Task: estimate the PBE result for a (100) slab of tetragonal BaIrSi₃ (I4mm).
Answer: γ_surf 0.88 J/m²

Task: estimate the PBE result for a (11-20) slab of rhombohedral VCoNiSi₃ (R3m) (t_film = 3.8 Å) (remark: doubtful: it includes the strain energy of another functional's geometry).
Answer: γ_surf 1.98 J/m²